According to r2SCAN, perovskite PbRuO₃ (space group Pnma, no. 62) has a states at the Fermi level per eV per atom of its element (Pb 6s) of 0.007, a states at the Fermi level per eV per atom of its element (Pb 6p) of 0.045, a states at the Fermi level per eV per atom of its element (Ru 4d) of 0.91 and a states at the Fermi level per eV per atom of its element (O 2p) of 0.13.